Calculated properties

r²SCAN predicts that Ac1 Ge2 Ir2 in I4/mmm, no. 139 has a conventional cell volume of 197.6 Å³, a number of formula units Z of 2 and a volume per atom of 19.76 Å³.

PET-OMAD-S (machine-learned potential) gives Cu1 Pt2 Sc1 in P4/mmm, no. 123 a conventional cell volume of 59.08 Å³, a number of formula units Z of 1 and a volume per atom of 14.77 Å³.

r2SCAN+rVV10 predicts that Ag2 Cs1 Se2 Tl1 in P4mm, no. 99 has a conventional cell volume of 168.5 Å³, a number of atoms in the cell of 6 and a volume per atom of 28.08 Å³.

GGA-PBEsol gives AuCd in Pnma (remark: doubtful) a conventional cell volume (Z = 4) of 145.6 Å³.

HSE06 gives Bi2 Cd1 Se2 Te2 in C2, no. 5 a conventional cell volume (Z = 2) of 448.3 Å³ and a volume per atom of 32.02 Å³.

r²SCAN predicts that Bi2 Hf3 N2 in R-3m, no. 166 has a conventional cell volume (hexagonal axes) of 393.5 Å³, a number of formula units Z of 3 and a volume per atom of 18.74 Å³.

GGA-PBEsol gives Bi1 La2 N1 in P4/nmm, no. 129 a conventional cell volume (8 atoms) of 214.3 Å³.

PET-OMat-S (machine-learned potential) predicts that MgCdHg2Te4 in P4mm has a conventional cell volume of 231.0 Å³ and a number of formula units Z of 1.

r²SCAN gives Cu5O4F in C2/c a conventional cell volume (40 atoms) of 441.2 Å³ and a volume per atom of 11.03 Å³.

r2SCAN+rVV10 predicts that C$_{12}$H$_{7}$BrN$_{2}$O$_{2}$S in P-1, no. 2 has a conventional cell volume of 561.5 Å³, a number of atoms in the cell of 50 and a volume per atom of 11.23 Å³.

r2SCAN+SOC gives Mo2Si3C5 in R3m a conventional cell volume (hexagonal axes) of 338.4 Å³ and a number of atoms in the cell of 30.

GGA-PBE gives Nb1 Tl1 Zr2 in Fm-3m, no. 225 a conventional cell volume (16 atoms) of 343.7 Å³.